With PBEsol, we obtain for Mn6GaSn (space group P-6m2) a total spin moment of 8.33 μB per formula unit.

With r2SCAN, we obtain for orthorhombic CoP a total spin moment of 0.29 μB per formula unit.

With r²SCAN+U, we obtain for FeRhO3 (space group P63/mmc) a magnetic moment of 0.00 μB per formula unit.

With r²SCAN+rVV10, we obtain for Bi4Cd3As2 (space group P-1) a total spin moment of 0.00 μB/formula unit.

With r2SCAN, we obtain for CrPt2Si3 (space group Pmc21) a total magnetic moment per formula unit of 0.00 μB.

Calculations on CrNbSe5 (space group P21/m) with LDA yield a M_tot of 2.68 μB per formula unit.

Calculations on MnPSe3 (space group R-3) with MS2 (remark: in its own antiferromagnetic order) yield a magnetic moment of 0.00 μB/formula unit.

Calculations on PbF2 (space group P-3m1) with HSE06 yield a magnetic moment of 0.00 μB per formula unit.

Calculations on Ni2BiLaO6 (space group R3) with r2SCAN yield a M_tot per f.u. of 0.00 Bohr magnetons.

Calculations on FeLiSi2O6 pyroxene (space group P21/c) with r²SCAN+U yield a magnetic moment per formula unit of 0.00 μB.

With r2SCAN, we obtain for FeMn4C2 (space group C2) a magnetic moment of 3.52 μB/formula unit.

With r2SCAN, we obtain for Cu2CaS2 (space group P-3m1) a magnetic moment of 0.00 μB per formula unit.